DFT results

monoclinic N2NbTa in Cm, #8 was studied in r²SCAN+rVV10, where its volume of the unit cell (16 atoms) equals 174.5 Å³.
Within r²SCAN+rVV10, La2(Te2O4)(SO4)2 in P21/c is found to have a cell volume of 520.9 Å³ and a number of formula units Z of 2.